First-principles data

## X2-Lu<sub>2</sub>SiO<sub>5</sub>, p-type transport
r2SCAN + SOC results
Seebeck coefficient at 600 K and a carrier concentration of 1e+18 cm⁻³: 755 μV K⁻¹
Seebeck coefficient at 600 K and a carrier concentration of 1e+19 cm⁻³: 556 μV K⁻¹
Seebeck coefficient at 600 K and a carrier concentration of 1e+20 cm⁻³: 357 μV K⁻¹
Seebeck coefficient at 600 K and a carrier concentration of 1e+21 cm⁻³: 147 μV K⁻¹

## C<sub>4</sub>H<sub>14</sub>Li<sub>2</sub>O<sub>12</sub>P<sub>4</sub> in C2/c, conduction-band electrons
HSE06 + SOC results
Seebeck coefficient at 600 K and a carrier concentration of 1e+18 cm⁻³: -542 μV K⁻¹
Seebeck coefficient at 600 K and a carrier concentration of 1e+19 cm⁻³: -345 μV K⁻¹
Seebeck coefficient at 600 K and a carrier concentration of 1e+20 cm⁻³: -162 μV K⁻¹
Seebeck coefficient at 600 K and a carrier concentration of 1e+21 cm⁻³: -38 μV K⁻¹

## Ba<sub>3</sub>Hf<sub>2</sub>TiO<sub>9</sub> (barium hafnium titanium oxide) in P-3m1, conduction-band electrons
HSE06 + SOC results
Seebeck coefficient at 600 K and a carrier concentration of 1e+18 cm⁻³: -695 μV K⁻¹
Seebeck coefficient at 600 K and a carrier concentration of 1e+19 cm⁻³: -497 μV K⁻¹
Seebeck coefficient at 600 K and a carrier concentration of 1e+20 cm⁻³: -304 μV K⁻¹
Seebeck coefficient at 600 K and a carrier concentration of 1e+21 cm⁻³: -137 μV K⁻¹

## BaAg2SnSe4 in I222, holes
HSE06 + SOC results
Seebeck coefficient at 600 K and a carrier concentration of 1e+18 cm⁻³: 459 μV K⁻¹
Seebeck coefficient at 600 K and a carrier concentration of 1e+19 cm⁻³: 265 μV K⁻¹
Seebeck coefficient at 600 K and a carrier concentration of 1e+20 cm⁻³: 102 μV K⁻¹

## Ba2YInSe5 in Cmc21, electrons
HSE06 + SOC results
Seebeck coefficient at 600 K and a carrier concentration of 1e+18 cm⁻³: -426 μV K⁻¹
Seebeck coefficient at 600 K and a carrier concentration of 1e+19 cm⁻³: -236 μV K⁻¹
Seebeck coefficient at 600 K and a carrier concentration of 1e+20 cm⁻³: -97 μV K⁻¹

## LiNbO3-type MgTiO<sub>3</sub>, conduction-band electrons
HSE06 + SOC results
Seebeck coefficient at 600 K and a carrier concentration of 1e+18 cm⁻³: -841 μV K⁻¹
Seebeck coefficient at 600 K and a carrier concentration of 1e+19 cm⁻³: -642 μV K⁻¹
Seebeck coefficient at 600 K and a carrier concentration of 1e+20 cm⁻³: -444 μV K⁻¹
Seebeck coefficient at 600 K and a carrier concentration of 1e+21 cm⁻³: -248 μV K⁻¹

## Sr<sub>5</sub>As<sub>4</sub> (strontium arsenide) in Cmce, conduction-band electrons
r2SCAN + SOC results
remark: The undoped crystal's own electrons and holes change the coefficient by 10 μV/K or more up to 10¹⁸ per cm³ at 600 K and up to 10¹⁹ at 900 K, and the second set's often at heavier doping and lower temperature too. Those values hang on the gap, and on giving electrons and holes the same relaxation time. r2SCAN usually makes a gap too narrow. HSE06 gives these bands a gap of 1.03 eV
Seebeck coefficient at 600 K and a carrier concentration of 1e+18 cm⁻³: -544 μV K⁻¹
Seebeck coefficient at 600 K and a carrier concentration of 1e+19 cm⁻³: -541 μV K⁻¹
Seebeck coefficient at 600 K and a carrier concentration of 1e+20 cm⁻³: -346 μV K⁻¹
Seebeck coefficient at 600 K and a carrier concentration of 1e+21 cm⁻³: -151 μV K⁻¹

## TlBS<sub>3</sub> in P2<sub>1</sub>/c, conduction-band electrons
HSE06 + SOC results
Seebeck coefficient at 600 K and a carrier concentration of 1e+18 cm⁻³: -626 μV K⁻¹
Seebeck coefficient at 600 K and a carrier concentration of 1e+19 cm⁻³: -428 μV K⁻¹
Seebeck coefficient at 600 K and a carrier concentration of 1e+20 cm⁻³: -240 μV K⁻¹
Seebeck coefficient at 600 K and a carrier concentration of 1e+21 cm⁻³: -94 μV K⁻¹